Task: estimate the r²SCAN result for Mg2Ge2As3P (space group C2, no. 5).
Answer: avg. distance from P to its 4 NNs 2.445 Å and avg. distance from As to its 4 NNs 2.524 Å

Q: What does GFN1-xTB (tight binding) give for Ge7Si (space group Cm, no. 8) (+4.5% [100]/[010] shear strain)?
A: The lowest zone-center optical phonon frequency (negative if imaginary) is 51.48 1/cm.

Q: What does r²SCAN give for MgTi5Pd6 (space group Immm, no. 71)?
A: The average net Bader charge per Mg atom is 1.58 e, the average net Bader charge per Ti atom is 1.29 e and the average net Bader charge per Pd atom is -1.34 e.

Task: estimate the r²SCAN result for Ti4TaC4 (space group I4/m, no. 87).
Answer: EFG tensor eigenvalue Vzz for Ti 2.44 ×10²¹ V/m², electric field gradient asymmetry η at the titanium nucleus 0.38, Ti quadrupolar coupling constant CQ (absolute value) 14.6 MHz, highest nuclear quadrupole resonance frequency of titanium 3.08 MHz, EFG tensor eigenvalue Vzz for Ta 63.4 ×10²¹ V/m² and electric field gradient asymmetry η at the tantalum nucleus 0.00

Task: estimate the r²SCAN result for Ag4Au2In (space group C2/m).
Answer: D(EF) with spin-orbit interaction 0.31 per eV per atom

Task: estimate the r²SCAN result for GdNiZn (space group P-62m).
Answer: mean atoms-in-molecules (AIM) basin volume for Gd 17.7 Å^3, mean atoms-in-molecules (AIM) basin volume for Ni 18.5 Å^3 and mean atoms-in-molecules (AIM) basin volume for Zn 17.4 Å^3

Q: What does r²SCAN+rVV10 give for the (211) surface of cubic CdS (space group F-43m, no. 216)?
A: The surface formation energy is 0.75 J m-2.

Task: estimate the r²SCAN with HSE06 band edges result for O on P's site in Cd2Si2AsP3 (space group C2) (site 4c at 0.25 0.24 0.3, in the growth that favours it most).
Answer: formation energy (EF = Eg/2) 2.02 eV

Q: What does r²SCAN give for MgBe2As2 (space group P-3m1, no. 164)?
A: The effective mass of conduction electrons within the a–b plane is 0.37 mₑ and the electron effective mass along the c axis is 0.24 mₑ.

Task: estimate the r²SCAN result for Nb2Co2GaBi (space group I-42d).
Answer: averaged Nb self-IFC 211 N/m, averaged Co self-IFC 197 N/m, averaged Ga self-IFC 143 N/m and averaged Bi self-IFC 231 N/m

Q: What does r²SCAN with spin–orbit coupling give for YCrOTe2 (space group C2/m, no. 12)?
A: The spin magnetization μ₀M is 0.34 T.

Task: estimate the PET-OMat-S+D3(BJ) (machine-learned potential) result for Cd5Be2STe6 (space group Cm, no. 8).
Answer: bulk modulus B0 47 GPa

Task: estimate the r²SCAN result for Mg2ZnO3 (space group C2/m, no. 12).
Answer: bulk modulus B0 175 GPa

Task: estimate the r²SCAN result for skutterudite YOs4P12.
Answer: density of states at the Fermi energy 0.26 per eV per atom

Q: What does r²SCAN give for potarite (PdHg) (space group P4/mmm)?
A: The unscreened Drude plasma energy is 6.70 eV, the lowest principal unscreened plasma frequency is 5.97 eV, the plasmonic quality factor −ε1/ε2 at 633 nm is 0.19, the absorptance averaged over the solar spectrum in the opaque limit is 37 %, the daylight transmission at 10 nm thickness is 32 % and the width of the hyperbolic frequency range is 0.00 eV.

Task: estimate the HSE06 result for CaIn2Sb (space group P4/mmm) (at 1.5 GPa).
Answer: volume per atom 26.3 Å3/atom

Task: estimate the PBEsol result for La6IrO12 (space group R-3, no. 148) (+2.4% uniaxial deformation along [0001]).
Answer: maximum site-projected spin moment 1.298 μ_B, strain energy per atom 4.079 meV per atom and applied uniaxial stress (σ > 0 for tension) 3.380 GPa

Task: estimate the HISS result for the (111) surface of Sc6In2N (space group Fm-3m, no. 225) (thickness t = 15.4 Å).
Answer: density of states within about 0.2 eV of the Fermi energy 0.669 states/eV per atom

Q: What does HSE06 give for BaAl2Si2 (space group Pnma, no. 62)?
A: The calculated bandgap is 0.00 eV.

Task: estimate the r²SCAN result for Sr3Pd6In2 (space group Im-3m, no. 229).
Answer: volume per atom 22.5 Å3/atom

Q: What does r²SCAN+rVV10 give for Fd-3m C(111) on Pnnm InS(010)?
A: The minimum interfacial distance is 1.86 Å.

Q: What does r²SCAN give for Sc4Rh2Ir (space group R-3m, no. 166)?
A: The reflectance at a wavelength of 450 nm is 40 %, the reflectance at a wavelength of 550 nm is 48 %, the reflectance at a wavelength of 633 nm is 59 % and the reflectance at a wavelength of 650 nm is 60 %.

Task: estimate the r²SCAN+U result for the (110) surface of Ni2P2O7 (space group C2/m).
Answer: E_vac − E_VBM 7.57 eV

Q: What does r²SCAN with spin–orbit coupling give for Cs3Ta2S11 (space group P21/c, no. 14)?
A: The energy separation of the spin-split valence bands is 0.00 meV, the valence-band spin-splitting coefficient α is 0.00 eV Å, the spin-splitting energy ΔE (CB) is 0.00 meV and the conduction-band spin-splitting constant α is 0.00 eV Å.